Simulation summary

Compound & Space group & Theory & Result \\
\hline
Ag8 S2 Se1 & C2/m, monoclinic & DFT (r2SCAN) & Ag 4d partial density of states at the Fermi level per eV per Ag atom 0.042; Se 4p partial density of states at the Fermi level per eV per Se atom 0.38; S 3p partial density of states at the Fermi level per eV per S atom 0.18 \\
IrPt4Zn5 & P4/mmm & DFT (r2SCAN) & Ir 5d partial density of states at the Fermi level per eV per Ir atom 0.86; Pt 5d partial density of states at the Fermi level per eV per Pt atom 0.18; Zn 3d partial density of states at the Fermi level per eV per Zn atom 0.012 \\
B1 C2 Sc2 & I4/mmm, tetragonal & DFT (r2SCAN) & Sc 3d partial density of states at the Fermi level per eV per Sc atom 0.55; B 2p partial density of states at the Fermi level per eV per B atom 0.29; C 2p partial density of states at the Fermi level per eV per C atom 0.13 \\
Cu1 I6 Mn1 Na2 & R3, rhombohedral & r2SCAN+U+rVV10 & Cu 3d partial density of states at the Fermi level per eV per Cu atom 0.94; Mn 3d partial density of states at the Fermi level per eV per Mn atom 0.36; I 5p partial density of states at the Fermi level per eV per I atom 0.66 \\